First-principles data

With PBEsol, we obtain for Hf₃Zr₂TiPd₆ (Cmm2, #35) a unit cell volume of 419.2 Å³, a number of atoms in the cell of 24 and a volume per atom of 17.47 Å³.